Simulation summary

According to DFT (r2SCAN), IrBiO4 (No. 14) (remark: may be too low, without LO-TO splitting) has a highest phonon frequency of 676 cm-1. According to r²SCAN+rVV10, ordered GeTe0.5Se0.5 (No. 26) has a highest phonon frequency of 205 cm-1, a mean phonon frequency of 110 cm-1, a Debye temperature of the mean phonon frequency of 211 K, a widest phonon gap of 0 cm-1, a zero point energy of 20.5 meV/atom and an isochoric specific heat at 298 K of 0.276 J/(g K). At the DFT (r2SCAN) level, CdAg2SiS4 (No. 121) shows a highest phonon frequency of 532 cm-1, a highest longitudinal phonon frequency at gamma of 532 cm-1, a mean phonon frequency of 205 cm-1, a Debye temperature of the mean phonon frequency of 394 K, a widest phonon gap of 85 cm-1 and a zero point energy of 38.2 meV/atom. According to DFT (r2SCAN), PuB6 (Pm-3m) has a highest phonon frequency of 1312 cm-1, a mean phonon frequency of 610 cm-1, a Debye temperature of the mean phonon frequency of 1170 K, a widest phonon gap of 186 cm-1, a zero point energy of 113.4 meV/atom and an isochoric specific heat at 298 K of 0.304 J/(g K). At the DFT (r2SCAN) level, MnCu3Se4 (No. 215) shows a highest phonon frequency of 284 cm-1, a mean phonon frequency of 151 cm-1, a Debye temperature of the mean phonon frequency of 291 K, a widest phonon gap of 76 cm-1, a zero point energy of 28.2 meV/atom and an isochoric specific heat at 298 K of 0.337 J/(g K). According to r²SCAN+rVV10, PdSe6Br2 (No. 2) has a highest phonon frequency of 279 cm-1, a mean phonon frequency of 135 cm-1, a Debye temperature of the mean phonon frequency of 259 K, a widest phonon gap of 31 cm-1, a zero point energy of 25.1 meV/atom and an isochoric specific heat at 298 K of 0.290 J/(g K). At the r²SCAN+rVV10 level, ordered Hg0.5Cd0.5S (No. 156) shows a highest phonon frequency of 298 cm-1, a highest longitudinal phonon frequency at gamma of 297 cm-1, a mean phonon frequency of 161 cm-1, a Debye temperature of the mean phonon frequency of 309 K, a widest phonon gap of 60 cm-1 and a zero point energy of 30.0 meV/atom. At the DFT (r2SCAN) level, LaAuO2 (Immm) shows a highest phonon frequency of 670 cm-1, a highest longitudinal phonon frequency at gamma of 670 cm-1, a mean phonon frequency of 253 cm-1, a Debye temperature of the mean phonon frequency of 486 K, a widest phonon gap of 64 cm-1 and a zero point energy of 47.1 meV/atom. At the r²SCAN+U level, NiB2S4O16 (C2/c) shows a highest phonon frequency of 1419 cm-1, a highest longitudinal phonon frequency at gamma of 1416 cm-1, a mean phonon frequency of 586 cm-1, a Debye temperature of the mean phonon frequency of 1124 K, a widest phonon gap of 120 cm-1 and a zero point energy of 108.9 meV/atom. At the DFT (r2SCAN) level, SrPdSe2O6 (No. 15) shows a highest phonon frequency of 862 cm-1, a highest longitudinal phonon frequency at gamma of 862 cm-1, a mean phonon frequency of 340 cm-1, a Debye temperature of the mean phonon frequency of 651 K, a widest phonon gap of 81 cm-1 and a zero point energy of 63.1 meV/atom. According to DFT (r2SCAN), Nb2La3N6 (No. 139) has a highest phonon frequency of 841 cm-1, a mean phonon frequency of 302 cm-1, a Debye temperature of the mean phonon frequency of 579 K, a widest phonon gap of 0 cm-1, a zero point energy of 56.2 meV/atom and an isochoric specific heat at 298 K of 0.325 J/(g K). At the r²SCAN+U level, CrTlF4 (No. 15) shows a highest phonon frequency of 654 cm-1, a highest longitudinal phonon frequency at gamma of 642 cm-1, a mean phonon frequency of 259 cm-1, a Debye temperature of the mean phonon frequency of 498 K, a widest phonon gap of 0 cm-1 and a zero point energy of 48.2 meV/atom. According to r²SCAN+rVV10, BaGa2Te2S2 (Cccm) has a highest phonon frequency of 357 cm-1, a mean phonon frequency of 154 cm-1, a Debye temperature of the mean phonon frequency of 295 K, a widest phonon gap of 30 cm-1, a zero point energy of 28.6 meV/atom and an isochoric specific heat at 298 K of 0.276 J/(g K). According to DFT (r2SCAN), Cd4BeS5 (I-4) has a highest phonon frequency of 507 cm-1, a highest longitudinal phonon frequency at gamma of 507 cm-1, a mean phonon frequency of 213 cm-1, a Debye temperature of the mean phonon frequency of 408 K, a widest phonon gap of 143 cm-1 and a zero point energy of 39.6 meV/atom. According to DFT (r2SCAN), MgBaO2 (No. 63) has a highest phonon frequency of 699 cm-1, a highest longitudinal phonon frequency at gamma of 699 cm-1, a mean phonon frequency of 290 cm-1, a Debye temperature of the mean phonon frequency of 557 K, a widest phonon gap of 15 cm-1 and a zero point energy of 54.0 meV/atom. According to DFT (r2SCAN), K2MoO3S (C2/m) has a highest phonon frequency of 921 cm-1, a highest longitudinal phonon frequency at gamma of 921 cm-1, a mean phonon frequency of 276 cm-1, a Debye temperature of the mean phonon frequency of 530 K, a widest phonon gap of 330 cm-1 and a zero point energy of 51.4 meV/atom. According to DFT (r2SCAN), AlNbP2O12S (No. 9) has a highest phonon frequency of 1359 cm-1, a highest longitudinal phonon frequency at gamma of 1359 cm-1, a mean phonon frequency of 529 cm-1, a Debye temperature of the mean phonon frequency of 1014 K, a widest phonon gap of 156 cm-1 and a zero point energy of 98.3 meV/atom. At the r²SCAN+rVV10 level, Y2GeSe4 (No. 227) shows a highest phonon frequency of 232 cm-1, a highest longitudinal phonon frequency at gamma of 232 cm-1, a mean phonon frequency of 130 cm-1, a Debye temperature of the mean phonon frequency of 249 K, a widest phonon gap of 0 cm-1 and a zero point energy of 24.1 meV/atom. According to DFT (r2SCAN), V2CuBaNa2O8 (No. 15) has a highest phonon frequency of 938 cm-1, a mean phonon frequency of 345 cm-1, a Debye temperature of the mean phonon frequency of 663 K, a widest phonon gap of 289 cm-1, a zero point energy of 64.2 meV/atom and an isochoric specific heat at 298 K of 0.568 J/(g K). According to DFT (r2SCAN), CuLaO3 (No. 57) has a highest phonon frequency of 680 cm-1, a highest longitudinal phonon frequency at gamma of 680 cm-1, a mean phonon frequency of 329 cm-1, a Debye temperature of the mean phonon frequency of 632 K, a widest phonon gap of 0 cm-1 and a zero point energy of 61.2 meV/atom. According to r²SCAN+rVV10, PtMnSe4 (No. 12) has a highest phonon frequency of 279 cm-1, a mean phonon frequency of 162 cm-1, a Debye temperature of the mean phonon frequency of 311 K, a widest phonon gap of 0 cm-1, a zero point energy of 30.2 meV/atom and an isochoric specific heat at 298 K of 0.250 J/(g K). At the r²SCAN+rVV10 level, Sr6Sb2AsP (No. 14) shows a highest phonon frequency of 268 cm-1, a highest longitudinal phonon frequency at gamma of 268 cm-1, a mean phonon frequency of 114 cm-1, a Debye temperature of the mean phonon frequency of 219 K, a widest phonon gap of 29 cm-1 and a zero point energy of 21.2 meV/atom. According to DFT (r2SCAN), MgCuAl2 (Cmcm) has a highest phonon frequency of 342 cm-1, a mean phonon frequency of 215 cm-1, a Debye temperature of the mean phonon frequency of 412 K, a widest phonon gap of 10 cm-1, a zero point energy of 40.0 meV/atom and an isochoric specific heat at 298 K of 0.639 J/(g K). According to DFT (r2SCAN), AlNbPd2 (No. 123) has a highest phonon frequency of 375 cm-1, a mean phonon frequency of 179 cm-1, a Debye temperature of the mean phonon frequency of 344 K, a widest phonon gap of 45 cm-1, a zero point energy of 33.4 meV/atom and an isochoric specific heat at 298 K of 0.279 J/(g K). According to DFT (r2SCAN), Mg3CaSi4O12 (No. 5) has a highest phonon frequency of 1139 cm-1, a highest longitudinal phonon frequency at gamma of 1126 cm-1, a mean phonon frequency of 489 cm-1, a Debye temperature of the mean phonon frequency of 938 K, a widest phonon gap of 151 cm-1 and a zero point energy of 90.9 meV/atom. According to r²SCAN+U, Y2MnO4(AsO4) (I-4m2) has a highest phonon frequency of 934 cm-1, a highest longitudinal phonon frequency at gamma of 924 cm-1, a mean phonon frequency of 387 cm-1, a Debye temperature of the mean phonon frequency of 742 K, a widest phonon gap of 254 cm-1 and a zero point energy of 71.9 meV/atom. According to r²SCAN+rVV10, ordered Mg0.2Cd0.8Se (No. 82) has a highest phonon frequency of 297 cm-1, a highest longitudinal phonon frequency at gamma of 297 cm-1, a mean phonon frequency of 138 cm-1, a Debye temperature of the mean phonon frequency of 264 K, a widest phonon gap of 82 cm-1 and a zero point energy of 25.6 meV/atom. At the DFT (r2SCAN) level, InScZnS4 (No. 74) shows a highest phonon frequency of 389 cm-1, a highest longitudinal phonon frequency at gamma of 386 cm-1, a mean phonon frequency of 205 cm-1, a Debye temperature of the mean phonon frequency of 394 K, a widest phonon gap of 0 cm-1 and a zero point energy of 38.2 meV/atom. According to r²SCAN+rVV10, Al3AsTe3 (Cm) has a highest phonon frequency of 397 cm-1, a highest longitudinal phonon frequency at gamma of 392 cm-1, a mean phonon frequency of 189 cm-1, a Debye temperature of the mean phonon frequency of 363 K, a widest phonon gap of 76 cm-1 and a zero point energy of 35.2 meV/atom. At the DFT (r2SCAN) level, Mg (No. 229) shows a highest phonon frequency of 263 cm-1, a mean phonon frequency of 175 cm-1, a Debye temperature of the mean phonon frequency of 336 K, a widest phonon gap of 0 cm-1, a zero point energy of 32.6 meV/atom and an isochoric specific heat at 298 K of 0.961 J/(g K). In the lab, Mg (hcp, P63/mmc) shows a Debye temperature of 405 K. According to DFT (r2SCAN), Bi2SrLi4 (No. 166) has a highest phonon frequency of 388 cm-1, a highest longitudinal phonon frequency at gamma of 372 cm-1, a mean phonon frequency of 191 cm-1, a Debye temperature of the mean phonon frequency of 367 K, a widest phonon gap of 24 cm-1 and a zero point energy of 35.6 meV/atom. According to DFT (r2SCAN), ScCuOTe (No. 129) has a highest phonon frequency of 589 cm-1, a highest longitudinal phonon frequency at gamma of 566 cm-1, a mean phonon frequency of 212 cm-1, a Debye temperature of the mean phonon frequency of 407 K, a widest phonon gap of 0 cm-1 and a zero point energy of 39.4 meV/atom.